DFT results

TiNb5Sb2 [P-4m2] by DFT (PBEsol) => volume of the conventional unit cell 142.5 Å³, number of formula units Z 1, volume per atom 17.82 Å³
Cs4H2BrCl [P2/m] by r²SCAN+rVV10 => volume of the conventional unit cell 301.2 Å³, number of formula units Z 1
BaLa2Cu2O6 [I4/mmm] by r²SCAN+U => volume of the conventional unit cell (22 atoms) 310.0 Å³
MoSiTe3 [R-3] by r²SCAN+rVV10 => volume of the conventional unit cell (hexagonal axes, 30 atoms) 858.3 Å³
Ca2AlSiH2 [R3m] by r²SCAN+rVV10 => volume of the conventional unit cell (hexagonal axes, 18 atoms) 332.6 Å³
SrAg2In5 [Immm] by DFT (PBEsol) => volume of the conventional unit cell 392.0 Å³, number of formula units Z 2
SiC2N4 [Pn-3m] by r²SCAN+SOC => volume of the conventional unit cell (Z = 2) 292.9 Å³
Cs3TlCl6 [Fm-3m] by PBE+D3(BJ) => volume of the conventional unit cell (Z = 4) 1577 Å³
CrFe5Ni [R3m] by MACE-MPA-0 (machine-learned potential) => volume of the conventional unit cell (hexagonal axes) 244.1 Å³, number of atoms in the cell 21
HgCdSSe [Cm] by HSE06 hybrid DFT => volume of the conventional unit cell (16 atoms) 440.5 Å³
Li3WO3F3 [I-4m2] by r²SCAN+rVV10 => volume of the conventional unit cell 414.0 Å³, number of atoms in the cell 40, volume per atom 10.35 Å³
Ba6AgS5 [P-3m1] by r²SCAN+rVV10 => volume of the conventional unit cell 402.6 Å³, number of atoms in the cell 12
Co4Ni [I4/m] by DFT (PBEsol) => volume of the conventional unit cell 103.6 Å³, number of atoms in the cell 10
AuIn [I41/amd] by DFT-LDA => volume of the conventional unit cell 153.7 Å³, number of atoms in the cell 8
Li2HfTa2Ir3Ga2As [Imm2] by HSE06 hybrid DFT => volume of the conventional unit cell (22 atoms) 341.4 Å³, volume per atom 15.52 Å³
HfTa2WC4 [P2/m] by r2SCAN meta-GGA => volume of the conventional unit cell 179.0 Å³, number of formula units Z 2
Mg4RhNi [I422] by HISS => volume of the conventional unit cell (Z = 2) 211.6 Å³
SrCaTe2 [P4/mmm] by PBEsol+D3 => volume of the conventional unit cell 132.5 Å³, number of atoms in the cell 4, volume per atom 33.13 Å³
NbMoCSi [P3m1] by DFT (PBEsol) => volume of the conventional unit cell (4 atoms) 51.82 Å³
NiPtS2 [P42/mmc] by r²SCAN+rVV10 => volume of the conventional unit cell 137.8 Å³, number of formula units Z 2
Ag3NiB3O7 [P-1] by PBE+U => volume of the conventional unit cell (Z = 2) 341.3 Å³, volume per atom 12.19 Å³
VNbO4 [I-4m2] by DFT (PBEsol) => volume of the conventional unit cell (Z = 2) 143.4 Å³
ZrTiO4 [P21] by SevenNet-l3i5+D3(BJ) (machine-learned potential) => volume of the conventional unit cell 129.2 Å³, number of atoms in the cell 12, volume per atom 10.77 Å³
Sr6ZnRu2O12 [C2/m] by r2SCAN meta-GGA => volume of the conventional unit cell 581.7 Å³, number of atoms in the cell 42